PET-OMat-S (machine-learned potential) run on rhombohedral Ag2Cu3 (R-3m) finished: conventional cell volume (hexagonal axes) = 215.9 Å³, number of atoms in the cell = 15, volume per atom = 14.39 Å³
r2SCAN run on CaCuGe3 (P2/m) finished: volume of the conventional unit cell = 192.3 Å³, number of atoms in the cell = 10
r2SCAN run on orthorhombic GaAl3N4 (Amm2) finished: unit cell volume = 170.6 Å³, number of atoms in the cell = 16, volume per atom = 10.66 Å³
r2SCAN+U+rVV10 run on alpha-CoV2O6 finished: cell volume V (Z = 2) = 194.2 Å³
PBEsol run on monoclinic MnPdTe4 (P2/m) finished: cell volume = 143.2 Å³, number of formula units Z = 1
r2SCAN+U run on orthorhombic Na2VF4 (Cmmm) finished: cell volume = 195.4 Å³, number of formula units Z = 2, volume per atom = 13.96 Å³
r2SCAN run on tetragonal NaBaZrBiO6 (P4/nmm) finished: cell volume = 289.9 Å³, number of formula units Z = 2
r2SCAN run on zircon-type ThGeO4 finished: unit cell volume = 346.6 Å³, number of formula units Z = 4
r2SCAN run on triclinic Li2PbGeI6 (P-1) finished: volume of the conventional unit cell = 749.4 Å³, number of formula units Z = 2
PBE run on orthorhombic Cu3AsP2Cl2 (Fmm2) finished: cell volume V = 665.2 Å³, number of atoms in the cell = 32
MACE-MPA-0 (machine-learned potential) run on nitratine (NaNO3) finished: unit cell volume (hexagonal axes, Z = 6) = 398.6 Å³, volume per atom = 13.29 Å³
PBEsol run on tetragonal Ba2Zn2AsSbF2 (P4mm) finished: unit cell volume = 175.7 Å³, number of formula units Z = 1, volume per atom = 21.97 Å³
HSE06 run on monoclinic Ag2Cd3HgAl2S8 (Pm) finished: unit cell volume (16 atoms) = 378.9 Å³
r2SCAN run on Co2TaSn (Fm-3m) finished: unit cell volume (Z = 4) = 232.5 Å³
TM run on tetragonal BaAgGa3 (I4mm) (remark: doubtful: the cell isn't fully relaxed) finished: cell volume V (Z = 2) = 221.9 Å³, volume per atom = 22.19 Å³
r2SCAN run on Ba3V2O7 (I4/mmm) finished: unit cell volume (Z = 2) = 330.5 Å³
r2SCAN run on rhombohedral SrMg2Au2Pb2 (R-3m) finished: cell volume (hexagonal axes) = 520.5 Å³, number of atoms in the cell = 21
r2SCAN+rVV10 run on tetragonal SiGeC2 (P4/mmm) finished: volume of the unit cell = 37.12 Å³, number of atoms in the cell = 4
r2SCAN+rVV10 run on hexagonal Er2RhAs2 (P63/mmc) finished: volume of the unit cell = 203.0 Å³, number of atoms in the cell = 10, volume per atom = 20.30 Å³
r2SCAN run on La27Pt17Ge (P1) finished: unit-cell volume (Z = 1) = 1264 Å³, volume per atom = 28.09 Å³
MACE-MPA-0 (machine-learned potential) run on orthorhombic LaYMn2Ru2P4 (C222) finished: volume of the unit cell (20 atoms) = 314.6 Å³
optPBE-vdW run on orthorhombic Ba2LaAcO4I2 (Amm2) finished: volume of the unit cell (20 atoms) = 541.8 Å³
r2SCAN run on Sm2B4O9 (P-1) finished: volume of the conventional unit cell (30 atoms) = 288.0 Å³, volume per atom = 9.600 Å³
r2SCAN run on tetragonal BaZnTiSe4 (P4/nbm) finished: unit cell volume = 417.8 Å³, number of atoms in the cell = 14